Computed values

When the (11-20) surface plane of Cd3ZnS3Te (space group P3m1) (thickness t = 10.3 Å) is calculated with DFT-HSE06, the calculated Eg (direct) is 2.061 eV.